Computed values

[r2SCAN+rVV10 shifted to the HSE06 gap] monoclinic Hg3Te2I2 (space group C2/c): n (E ∥ b, λ = 589 nm) = 3.10, refractive index at 589 nm for light polarized at 17° to a = 3.16, 589 nm refractive index for polarization 27° off the c-axis = 3.28
[r2SCAN] monoclinic Ca8CuIn2 (space group C2/m): average volume of calcium atoms by Bader partitioning = 19.4 Å3, average volume of copper atoms by Bader partitioning = 64.9 Å3, average volume of indium atoms by Bader partitioning = 67.8 Å3
[r2SCAN+U+rVV10] orthorhombic Rb2WBr5Cl (space group Fmm2): energy above hull (E_hull) = 1 meV/atom, density ρ = 4.66 g/cm³
[r2SCAN] RhZn3Ga (space group P213): average net Bader charge per Rh atom = -0.95 e, average net Bader charge per Zn atom = 0.21 e, average net Bader charge per Ga atom = 0.32 e
[r2SCAN] TiPd6Tl (space group P4/mmm): Ti 3d orbital occupancy per atom = 2.6, band center ε_3d − E_F of occupied Ti states = -2.55 eV, Pd 4d orbital occupancy per atom = 9.3, band center ε_4d − E_F of occupied Pd states = -2.75 eV, Tl 6s orbital occupancy per atom = 1.4, band center ε_6s − E_F of occupied Tl states = -6.74 eV
[r2SCAN+U] orthorhombic RbCuPdF5 (space group Pnma): heat of formation = -2.04 eV atom⁻¹
[LDA] tetragonal Y4Au3Li (space group P4/mmm), under biaxial strain of +1.2% in the (001) plane: calculated band gap = 0.00 eV
[HSE06] triclinic C12H12ClCuN5O6 (space group P-1): largest absolute integrated magnetization in any Cu atomic sphere = 0.73 μ_B